First-principles data

Crystal, Symmetry, Case, experiment, Theory, Remark, Result
PbBi7O8Cl8, #99, -, -, HSE06+D3, -, magnetic moment 0.00 Bohr magnetons per atom
KMgCo2Cl8, #2, -, -, r2SCAN+U+rVV10, -, energy offset ΔE to the next same-spin valence band 0.11 eV
C5H5CdCl3N4, #14, -, -, r2SCAN+rVV10, -, hydrogen 1s occupation number per atom 0.6; centre of gravity of the occupied H 1s states with respect to the top of the valence band -6.12 eV; chlorine 3p occupation number per atom 5.7; centre of gravity of the occupied Cl 3p states with respect to the top of the valence band -1.00 eV
Fm-3m Rb2PbCl6(100) on P-1 HfZrO4(001) [baddeleyite (001)], -, -, -, r2SCAN+rVV10, -, interfacial work of separation 0.36 J/m^2; shortest nearest-neighbour distance across the interface 2.73 Å; interfacial dipole -1.66 eV
ZrTaZn, #74, -, -, r2SCAN+SOC, -, average volume per atom 18.6 A^3/atom
Ga7P3As2Sb2, #160, -, -, PET-OMat-S (machine-learned potential), -, average volume per atom 24.2 A^3/atom
La7Ir5, #12, -, -, DFT (r2SCAN), -, real part ε1 of the complex permittivity for 633 nm light 9.0; Im(ε) at 633 nm 20
TaSbF10, P-1, -, -, r2SCAN+rVV10, -, fluorine 2p occupation number per atom 5.5; centre of gravity of the occupied F 2p states with respect to the top of the valence band -1.61 eV
ordered Mo0.5W0.5V2, #216, -, -, DFT-PBEsol, -, compression modulus 240 GPa
CdTiO3, #62, (120) face, -, DFT (r2SCAN), -, surface formation energy 1.10 J/m^2
MgHgSe2, P3m1, -, -, DFT-PBEsol, without LO-TO splitting, highest-frequency Γ mode without LO–TO splitting 289 cm^-1
V11Ni, #71, -, -, r2SCAN+rVV10, -, average volume per atom 12.9 A^3/atom
Pb2HgO2Cl2, #12, at 300 K, -, r2SCAN+rVV10, -, Λ_median of heat-carrying phonons 4.9 nm; median velocity of the phonons responsible for heat conduction 1.3 km s⁻¹; median phonon lifetime (heat-carrying modes) 4.1 ps
EuAcMg2, #123, -, -, DFT (r2SCAN), -, calculated band gap 0.00 eV
Y4CoTe, Pnma, -, -, DFT (r2SCAN), -, Y-4d N(EF) per eV per Y atom 0.54; Co-3d N(EF) per eV per Co atom 0.37; Te-5s N(EF) per eV per Te atom 0.007; Te-5p N(EF) per eV per Te atom 0.028
W0.5Mo0.5S2/PtSSe bilayer, -, -, -, r2SCAN+rVV10, -, interfacial binding energy (Eb) 16.1 meV/Å^2; van der Waals gap 3.45 Å; interfacial dipole 0.0450 eV
CaAgSi2, #63, -, -, DFT (r2SCAN), -, first-stage gravimetric Ni uptake capacity 7.2 %
2H-SiC, P63mc, -, -, DFT (r2SCAN), -, Si-site Vzz 0.34 ×10²¹ V/m²; EFG asymmetry (Si) 0.00; C-site Vzz 0.20 ×10²¹ V/m²; EFG asymmetry (C) 0.00
La7Pd3, #186, -, -, DFT (r2SCAN), -, rms vibrational amplitude of lanthanum along a single axis at T = 298 K 0.134 Å; rms vibrational amplitude of palladium along a single axis at T = 298 K 0.139 Å
Sc3Rh4Ga8, Fm-3m, -, -, DFT (r2SCAN), -, Sc-site Vzz 1.14 ×10²¹ V/m²; EFG asymmetry (Sc) 0.00; magnitude of the Sc quadrupole coupling constant 6.04 MHz; Sc NQR frequency ν_NQR (highest line) 1.30 MHz
Y2MnN3, Immm, -, -, r2SCAN shifted to the HSE06 gap, -, calculated absorption threshold measured from the band-gap energy 0.20 eV; direct absorption onset at α = 10 μm⁻¹ 1.50 eV; 589 nm absorption coefficient due to k-conserving transitions 17 per μm; ideal solar cell efficiency for a 0.5 μm thick absorber with direct absorption only 26.7 %
La2CuPtO6, #14, -, -, r2SCAN+U, -, Cu atomic magnetic moment μ(Cu) 0.68 Bohr magnetons; Pt atomic magnetic moment μ(Pt) 0.03 Bohr magnetons
LaPd4In2Sn, #166, -, -, DFT (r2SCAN), -, La-site Vzz -2.66 ×10²¹ V/m²; EFG asymmetry (La) 0.00; magnitude of the La quadrupole coupling constant 13.3 MHz; La NQR frequency ν_NQR (highest line) 2.84 MHz; In-site Vzz 10.1 ×10²¹ V/m²; EFG asymmetry (In) 0.00
wurtzite-stannite Ag2HgSnS4, -, -, band gap = 1.32 eV (wurtzite-stannite), HSE06+D3, -, calculated band gap 1.12 eV